DFT results

Experimentally, CsF (Fm-3m) at ambient pressure has a heat capacity of 51.1 J/(mol K) (298 K) and a standard entropy of 92.8 J/(mol K) (298 K). Within DFT (PBEsol), NaCl-type CsF (pressurized to 2 GPa) is found to have a constant-pressure heat capacity at 300 K of 49.72 J/(mol K) and a 298.15 K entropy of 87.40 J/(mol K).